DFT-r2SCAN predicts that monoclinic Sc₆GeS₅ (C2/m) has an elastic tensor component C46 of 25.0 GPa.

r2SCAN+rVV10 predicts that non-crystalline Hf₂₁.₁La₁₄.₇O₆₄.₂ (remark: a learned potential made the glass; this method failed its lab check; its conductivities tend to be low) has a thermal conductivity at 600 K from Allen-Feldman theory of 0.881 W/(m·K).

DFT-r2SCAN predicts that orthorhombic Y₃MgAgAu₂In₂ (Amm2) has a Drude plasma frequency of 3.75 eV, a root mean square (RMS) electron velocity on the Fermi surface of 5.05 ×10⁵ m/s, a ρ0λ product of 18.9 ×10⁻¹⁶ Ω m², a minimum plasma frequency of 2.64 eV, a maximum Drude plasma frequency of 5.30 eV and a resistivity × MFP along the best axis of 9.78 ×10⁻¹⁶ Ω m².

DFT-HSE06 predicts that the AlSb(110)/InGaSb₂(100) [zincblende (110)] heterointerface, coincidence cell 3 (remark: this method missed its lab check) has a valence band offset (AlSb relative to InGaSb₂) of -0.55 eV and a conduction band offset (AlSb relative to InGaSb₂) of 0.89 eV.

r2SCAN shifted to the HSE06 gap gives α-Ca(BH₄)₂ (Fddd) a n(0) of 1.61, an electronic contribution to the dielectric constant of 2.61, an index of refraction at 589 nm of 1.64, an optical birefringence (λ → ∞) of 0.023, a birefringence Δn at 589 nm of 0.026 and an Abbe number Vd of 43.

DFT-r2SCAN predicts that La2YIn (P4/mmm) has a heat of formation of -0.4 eV/atom.

r2SCAN+rVV10 predicts that MgI2·8H2O (Cmce) has an O 2p orbital occupancy per atom of 5.1, a centroid of the occupied O 2p PDOS (E_VBM = 0) of -4.68 eV, a H 1s orbital occupancy per atom of 0.4, a centroid of the occupied H 1s PDOS (E_VBM = 0) of -7.56 eV, an I 5p orbital occupancy per atom of 5.6 and a centroid of the occupied I 5p PDOS (E_VBM = 0) of -0.46 eV.

r2SCAN+rVV10 gives triclinic C₂₄H₂₀CuN₁₄O₆ (P1̄) a shortest N–H bond length of 1.03 angstrom, a shortest C–H bond length of 1.08 angstrom, a shortest O–N bond length of 1.25 angstrom, a shortest C–N bond length of 1.33 angstrom and a shortest Cu–N bond length of 1.99 angstrom.

DFT-HSE06 gives tetragonal KBrF (I4/mmm) a calculated band-gap energy of 3.3 eV.

DFT-r2SCAN gives tetragonal Y₂ScInC (P4/mmm) a CIE 1976 lightness of 75, a CIELAB a* of 0.00, a b* value of -1 and a CIELAB chroma C* of 1.

DFT-r2SCAN gives Y2WCoSi2C (Cm) a total DOS at the Fermi energy calculated with SOC of 0.58 per eV per atom and an E_coh with spin-orbit coupling of 5.91 eV/atom.

r2SCAN+rVV10 predicts that PbS(110) with an IrO₂(101) overlayer (remark: this method failed a lab check: work of separation) has a work of separation per unit area of 1.06 J/m2.

DFT-r2SCAN gives monoclinic BaCa₄Au₂ (P2₁/m) an atomic volume of 34 Å^3/atom.

DFT-PBEsol predicts that MgZn2WO6 (R3) has a calculated band-gap energy of 2.6 eV.

r2SCAN+rVV10 predicts that Mo6Al7 (R-3m) has an atomic volume of 15 Å^3/atom.

r2SCAN+U gives rhombohedral CoCr(BO₃)₂ (R3̄) (temperature: 300 K) a median heat-carrier MFP of 77 nm, a v_median of heat-carrying phonons of 5.0 km s⁻¹ and a median lifetime of the phonons responsible for heat conduction of 14 ps.

MACE-MPA-0 (machine-learned potential) gives AgCu2AsSe4 (P-42m) a Hill shear modulus of 6.28 GPa, a Young's modulus E in the Hill approximation of 13.41 GPa, an elastic stiffness coefficient c11 of 9.69 GPa, an elastic stiffness coefficient c12 of 2.64 GPa, an elastic stiffness coefficient c13 of 1.27 GPa and an elastic stiffness coefficient c33 of 17.73 GPa.

r2SCAN+U shifted to the HSE06 gap gives monoclinic Na₂CrH₂F₈ (C2/m) a n(0) of 1.49, an electronic contribution to the dielectric constant of 2.22, an index of refraction at 589 nm of 1.51, an optical birefringence (λ → ∞) of 0.058, a birefringence Δn at 589 nm of 0.070 and an Abbe number Vd of 37.

DFT-r2SCAN gives a thin (010)-oriented layer of FeCoSi (roughly 7 Å in thickness, outermost Co sites occupied by Hf) (remark: doubtful) a calculated band-gap energy of 0.0 eV.

MS1 gives rhombohedral ordered Mg₀.₇₅Zn₀.₂₅S (R3m) an atomic volume of 22 Å^3/atom.

DFT-r2SCAN gives rhombohedral LaAg₂Zn₉ (R3̄m) an ε2^inter(0.5 eV) of 69, an ε2^inter(0.75 eV) of 45, an ε2^inter(1 eV) of 48, an ε2^inter(1.25 eV) of 43, an ε2^inter(1.5 eV) of 38 and an ε2^inter(2 eV) of 37.

DFT-r2SCAN predicts that monoclinic Hf₂Co₄Ga₃ (C2/m) has an elastic tensor component C11 of 258 GPa, an elastic tensor component C12 of 105 GPa, an elastic tensor component C13 of 79.0 GPa, an elastic tensor component C22 of 277 GPa, an elastic tensor component C23 of 76.5 GPa and an elastic tensor component C33 of 286 GPa.

DFT-HSE06 predicts that MgV4O10 (Amm2) has an electronic contribution to the dielectric constant of 3.61, a RI of 1.90, a birefringence δ of 0.270, an electronic zero-frequency reflectivity R(0) of 0.097 and an electronic polarizability of 22.5 Å³ per formula unit.

r2SCAN with spin–orbit coupling gives orthorhombic YCo₂In₅ (Immm) an orbital magnetic moment of cobalt with spins along the a axis of 0.080 Bohr magnetons.

PET-OMat-S (machine-learned potential) predicts that orthorhombic ordered In₀.₇₅Al₀.₂₅As₀.₇₅Sb₀.₂₅ (Pmm2) has a lowest q = 0 optical phonon frequency ν_opt (minus sign if imaginary) of 49.15 cm⁻¹.

PET-OMAD-S (machine-learned potential) predicts that AlHF2 (C2/c) has a bulk modulus of 50 GPa.

DFT-r2SCAN predicts that Sr6Pd2Pt (Pnnm) has an atomic volume of 39 Å^3/atom.

DFT-r2SCAN predicts that tetragonal Hf₈Pd₃In (P4/mmm) has an average Bader volume of Hf of 18.0 Å³, an average Bader volume of Pd of 22.4 Å³ and an average Bader volume of In of 25.8 Å³.

DFT-r2SCAN predicts that the random-alloy phase of Cu₃V₀.₅P₁.₅O₈ (P1̄) has an atomic volume of 11 Å^3/atom.

DFT-r2SCAN predicts that orthorhombic ordered Na₀.₅Li₁.₅Ge (Pnma) has a Ge 4s orbital occupancy per atom of 1.5, a centre of gravity of the occupied Ge 4s states with respect to the Fermi energy of -8.26 eV, a Ge 4p orbital occupancy per atom of 3.6 and a centre of gravity of the occupied Ge 4p states with respect to the Fermi energy of -2.18 eV.

r2SCAN+rVV10 gives Y₂Si₂O₇(110) with a MgSe(100) overlayer a work of separation per unit area of 0.991 J/m2, a smallest cross-interface atomic separation of 1.97 angstrom and a dipole-induced potential shift at the interface of 0.443 eV.

DFT-r2SCAN predicts that tetragonal Li₂TlInS₄ (I4̄) has an energy above hull (E_hull) of 1 meV per atom, an E_coh per atom of 3.38 eV/atom, a calculated density of 4.11 g/cm^3 and a DFT+SOC formation energy of -0.944 eV/atom.